Calculated properties

tetragonal Mg2Ag2Zn5Al [P4/mbm] was studied in r2SCAN meta-GGA, where its optical reflectivity R at 450 nm equals 80 %, its optical reflectivity R at 550 nm equals 79 %, its optical reflectivity R at 633 nm equals 80 % and its optical reflectivity R at 650 nm equals 80 %.

monoclinic Ca2GaGeP [P2_1/m] was studied in r2SCAN with spin–orbit coupling (remark: The undoped crystal's own electrons and holes change the coefficient by 10 μV/K or more up to 10¹⁹ per cm³ at 300 K, up to 10¹⁹ at 600 K and up to 10²⁰ at 900 K, and the second set's often at heavier doping and lower temperature too. Those values hang on the gap, and on giving electrons and holes the same relaxation time. r2SCAN usually makes a gap too narrow. HSE06 gives these bands a gap of 0.34 eV), where its intrinsic σ/τ at 300 K equals 0.63 ×10¹⁸ per Ω m s, its intrinsic σ/τ at 600 K equals 3.3 ×10¹⁸ per Ω m s and its intrinsic σ/τ at 900 K equals 7.2 ×10¹⁸ per Ω m s.